First-principles data

r2SCAN gives cubic HfFeIrAl [F4̄3m] (remark: signs depend on the cell's orientation) an e14 coefficient of -0.38 C m⁻².
r2SCAN+rVV10 and r2SCAN gives orthorhombic Bi(HSeO₃)(SeO₃) [Cmc2₁] (remark: signs depend on the cell's orientation) an e15 coefficient of -0.02 C m⁻², an e24 coefficient of -0.05 C m⁻², an e31 coefficient of -0.03 C m⁻², an e32 coefficient of -0.10 C m⁻² and an e33 coefficient of -0.32 C m⁻².
r2SCAN predicts that Cu2InBSe4 [I-4] (remark: signs depend on the cell's orientation) has an e14 coefficient of -0.17 C m⁻², an e15 coefficient of -0.04 C m⁻², an e31 coefficient of -0.05 C m⁻² and an e36 coefficient of -0.03 C m⁻².
r2SCAN+U and HSE06 gives orthorhombic Li₃CrO₄ [P2₁2₁2₁] (remark: signs depend on the cell's orientation) an e14 coefficient of 0.08 C m⁻², an e25 coefficient of -0.07 C m⁻² and an e36 coefficient of -0.06 C m⁻².